DFT results

Compound & Space group & Method & Result \\
\hline
scheelite-type silver pertechnetate & #88 & r2SCAN meta-GGA & unit cell volume (Z = 4) 324.7 Å³ \\
tin (Sn) & #12 & DFT (PBEsol) & unit cell volume 581.3 Å³; number of atoms in the cell 16; volume per atom 36.33 Å³ \\
Y3CO & #70 & r2SCAN meta-GGA & unit cell volume 1507 Å³; number of formula units Z 16 \\
PtZn3 & Pmm2 & DFT (PBEsol) & unit cell volume (Z = 1) 55.60 Å³ \\